{"compound": "NbCo6Ge3Si3", "space_group": "P6mm", "method": "DFT-PBEsol", "cell volume V [Å³]": 156.0, "number of atoms in the cell": 13}
{"compound": "Cd3Zn3SeTe5", "space_group": "P2/m", "method": "DFT (r2SCAN)", "cell volume V [Å³]": 304.4, "number of formula units Z": 1}
{"compound": "Ga1 Na1 Te2", "space_group": "#164", "method": "BEEF-vdW", "cell volume V [Å³]": 114.8, "number of atoms in the cell": 4}
{"compound": "Ag1 Au1 In1 Y1", "space_group": "#119", "method": "PET-MAD-S 1.6 (machine-learned potential)", "cell volume V (Z = 2) [Å³]": 168.8, "volume per atom [Å³]": 21.10}